First-principles data

| compound | space group | case | experiment | functional | remark | result |
|---|---|---|---|---|---|---|
| monoclinic BaRhBi | C2/m | - | - | r2SCAN+rVV10 | - | energy above the hull (EAH) 52 meV per atom; atomization energy per atom 4.22 eV atom⁻¹; density of states at the Fermi energy 0.38 per eV per atom; bare Sommerfeld coefficient 2.73 mJ/(mol K²); volumetric mass density 8.43 g cm⁻³; SOC-corrected formation energy -0.675 eV atom⁻¹ |
| hexagonal TiBiS2 | P-6m2 | cell parameters taken from TiBiSe2 | - | PBEsol+DMFT | - | Sommerfeld coefficient γ 16.480 mJ/(mol K²) |
| orthorhombic Cs2HfS3 | Cmcm | - | - | r2SCAN+rVV10 | - | vibrational entropy S_vib at T = 50 K 52.8 J/(mol K); vibrational entropy S_vib at T = 100 K 112.8 J/(mol K); vibrational entropy S_vib at T = 200 K 195.0 J/(mol K); vibrational entropy S_vib at T = 298 K 249.6 J/(mol K); vibrational entropy S_vib at T = 600 K 350.4 J/(mol K); vibrational entropy S_vib at T = 1000 K 426.0 J/(mol K) |
| tetragonal CaIrAlSi2 | I-4m2 | - | - | DFT-r2SCAN | - | energy above the hull (EAH) 30 meV per atom; atomization energy per atom 5.13 eV atom⁻¹; density of states at the Fermi energy 0.25 per eV per atom; bare Sommerfeld coefficient 2.90 mJ/(mol K²); volumetric mass density 6.22 g cm⁻³; SOC-corrected formation energy -0.692 eV atom⁻¹ |
| rhombohedral SrCaNiGa | R3m | - | - | r2SCAN+rVV10 | - | energy above the hull (EAH) 62 meV per atom; atomization energy per atom 3.31 eV atom⁻¹; density of states at the Fermi energy 0.85 per eV per atom; bare Sommerfeld coefficient 8.00 mJ/(mol K²); volumetric mass density 3.66 g cm⁻³ |
| cinnabar-type HgSe | P3221 | - | HgSe (F-43m): standard entropy 24.1 cal/(mol K) (298 K) | DFT-r2SCAN | - | S_298.15 100.66 J/(mol K) |
| monoclinic VAl | P2_1/m | - | - | PBEsol+DMFT | - | Sommerfeld coefficient γ 5.086 mJ/(mol K²) |
| trigonal PbAg2Se2 | P-3m1 | - | - | PET-OMAD-S (machine-learned potential) | - | frequency of the lowest Γ-point optical mode (negative values denote imaginary frequencies) 54.74 cm⁻¹; coefficient of linear expansion at 300 K averaged over the three principal axes 22.60 10⁻⁶/K; in-plane (⊥ c) coefficient of linear thermal expansion at 300 K 29.45 10⁻⁶/K; linear expansion coefficient α∥c at 300 K 8.883 10⁻⁶/K; thermodynamic Grüneisen parameter γth at 300 K 2.281; isobaric heat capacity at 300 K 128.25 J/(mol K) |
| monoclinic ordered VTe1.5Se0.5 | Pm | - | - | r2SCAN+rVV10 | - | energy above the hull (EAH) 80 meV per atom; atomization energy per atom 3.92 eV atom⁻¹; density of states at the Fermi energy 0.44 per eV per atom; bare Sommerfeld coefficient 3.12 mJ/(mol K²); volumetric mass density 6.39 g cm⁻³; SOC-corrected formation energy -0.569 eV atom⁻¹ |
| Y2Zn15Al2 | R-3m | - | - | DFT-r2SCAN | - | energy above the hull (EAH) 2 meV per atom; atomization energy per atom 2.25 eV atom⁻¹; density of states at the Fermi energy 0.17 per eV per atom; bare Sommerfeld coefficient 7.8 mJ/(mol K²); volumetric mass density 6.79 g cm⁻³ |
| monoclinic Sc3Pt2Si4 | C2/m | - | - | DFT-r2SCAN | - | energy above the hull (EAH) 40 meV per atom; atomization energy per atom 5.70 eV atom⁻¹; density of states at the Fermi energy 0.38 per eV per atom; bare Sommerfeld coefficient 8.10 mJ/(mol K²); volumetric mass density 7.00 g cm⁻³; SOC-corrected formation energy -1.016 eV atom⁻¹ |
| Sr2Ru2Rh3B4 | Fmmm | - | - | DFT-r2SCAN | - | energy above the hull (EAH) 16 meV per atom; atomization energy per atom 5.72 eV atom⁻¹; density of states at the Fermi energy 0.44 per eV per atom; bare Sommerfeld coefficient 11.3 mJ/(mol K²); volumetric mass density 7.65 g cm⁻³ |
| MnP-type PdSi | Pnma | -1.2% uniaxial strain along [001] | - | PBEsol+DMFT | - | Sommerfeld coefficient γ 1.048 mJ/(mol K²) |
| amorphous In70Mg30 oxide | - | - | - | r2SCAN+rVV10 | a learned potential made the glass | phonon contribution to the entropy at 300 K 2.51 k_B per atom; energy of zero-point motion 62.4 meV per atom |
| K2SrP4O12 | I-4 | - | - | DFT-r2SCAN | - | Cv(50 K) 70 J/(mol K); Cv(100 K) 154 J/(mol K); Cv(200 K) 253 J/(mol K); Cv(298 K) 315 J/(mol K); Cv(600 K) 408 J/(mol K); Cv(1000 K) 446 J/(mol K) |
| rhombohedral Zn6GaAl12 | R-3 | - | - | DFT-r2SCAN | - | energy above the hull (EAH) 49 meV per atom; atomization energy per atom 2.83 eV atom⁻¹; density of states at the Fermi energy 0.33 per eV per atom; bare Sommerfeld coefficient 14.8 mJ/(mol K²); volumetric mass density 4.39 g cm⁻³ |
| B19 VPt | - | - | - | DFT-PBEsol | - | frequency of the lowest Γ-point optical mode (negative values denote imaginary frequencies) 94.56 cm⁻¹; coefficient of linear expansion at 300 K averaged over the three principal axes 7.968 10⁻⁶/K; thermodynamic Grüneisen parameter γth at 300 K 2.205; isobaric heat capacity at 300 K 48.74 J/(mol K); S_298.15 63.64 J/(mol K) |
| triclinic Ni2Cu13 | P-1 | - | - | DFT-r2SCAN | - | energy above the hull (EAH) 12 meV per atom; atomization energy per atom 3.98 eV atom⁻¹; density of states at the Fermi energy 0.37 per eV per atom; bare Sommerfeld coefficient 13.1 mJ/(mol K²); volumetric mass density 9.27 g cm⁻³ |
| FeAgZn2 | R-3m | - | - | DFT-r2SCAN | - | energy above the hull (EAH) 88 meV per atom; atomization energy per atom 2.57 eV atom⁻¹; density of states at the Fermi energy 0.38 per eV per atom; bare Sommerfeld coefficient 3.64 mJ/(mol K²); volumetric mass density 8.54 g cm⁻³ |
| monoclinic TiV3C2As2 | Cm | - | - | PBEsol+DMFT | - | Sommerfeld coefficient γ 8.064 mJ/(mol K²) |
| orthorhombic HfNiIr | Cmcm | - | - | DFT-r2SCAN | - | energy above the hull (EAH) 65 meV per atom; atomization energy per atom 6.75 eV atom⁻¹; density of states at the Fermi energy 0.56 per eV per atom; bare Sommerfeld coefficient 3.93 mJ/(mol K²); volumetric mass density 16.02 g cm⁻³; SOC-corrected formation energy -0.698 eV atom⁻¹ |
| orthorhombic TaWIr3Co3 | Amm2 | 5 GPa | - | PBEsol+DMFT | - | Sommerfeld coefficient γ 19.208 mJ/(mol K²) |
| Y5SiTe5 | C2/m | - | - | r2SCAN+rVV10 | - | energy above the hull (EAH) 0.0 meV per atom; atomization energy per atom 5.11 eV atom⁻¹; density of states at the Fermi energy 0.22 per eV per atom; bare Sommerfeld coefficient 5.8 mJ/(mol K²); volumetric mass density 5.48 g cm⁻³; SOC-corrected formation energy -1.555 eV atom⁻¹ |
| a-ZrO2-Y2O3-TiO2 (molar ratio 71.5:21.2:7.3) | - | - | - | r2SCAN+rVV10 | a learned potential made the glass | phonon contribution to the entropy at 300 K 2.35 k_B per atom; energy of zero-point motion 65.7 meV per atom |